Simulation summary

| Formula | Symmetry | System | Method | Share of the density of states projected onto magnetic ions at the poorer gap edge in dynamical mean-field theory (0 if there is no gap or a wide band sets it) [%] | Electronic heat capacity coefficient by DMFT [mJ/(mol K²)] |
|---|---|---|---|---|---|
| CoAlGe | Pnma | - | PBEsol+DMFT at 600 K with a fixed double counting | 0.00 | 5.82 |
| Sc3Fe3Si2B | P-62m | double counting: fixed, bands: pbesol, kelvin: 600 | PBEsol+DMFT at 600 K with a fixed double counting | 0.00 | 59.4 |
| orthorhombic Y$_4$CoTe | Pnma | - | r2SCAN+DMFT at 600 K with a fixed double counting | 0.00 | 13.44 |
| FeB-type titanium monosilicide (TiSi) | Pnma | - | PBEsol+DMFT at 600 K with a fixed double counting | 0.00 | 1.38 |
| tetragonal V$_4$Mo$_3$Al | P4/mmm | - | r2SCAN+DMFT at 600 K with a fixed double counting | 0.00 | 12.16 |
| trigonal V$_9$GaSn$_2$ | P-3c1 | double counting: fixed, bands: pbesol, kelvin: 600 | PBEsol+DMFT at 600 K with a fixed double counting | 0.00 | 79 |
| delta-Ni2Al3 | P-3m1 | - | r2SCAN+DMFT at 600 K with a fixed double counting | 0.00 | 3.10 |
| orthorhombic Cr$_3$B$_4$ | Immm | double counting: fixed, bands: r2scan, kelvin: 600 | r2SCAN+DMFT at 600 K with a fixed double counting | 0.00 | 11.97 |